Simulation summary

CdCs2Sb2Sr (space group Pmc21, No. 26); r²SCAN+rVV10 shifted to the HSE06 gap; zero-frequency electronic refractive index: 3.06; electronic part of the relative permittivity (ε_el): 9.35; refractive index at a wavelength of 589 nm: 3.81; long-wavelength Δn: 0.069; double refraction for 589 nm light: 0.448; direct absorption edge (α = 1 μm⁻¹): 1.09 eV
BrFILa (space group R3m, No. 160); r²SCAN shifted to the HSE06 gap+SOC; zero-frequency electronic refractive index: 1.99; electronic part of the relative permittivity (ε_el): 3.94; refractive index at a wavelength of 589 nm: 2.05; long-wavelength Δn: 0.023; double refraction for 589 nm light: 0.025; Abbe number V_d: 22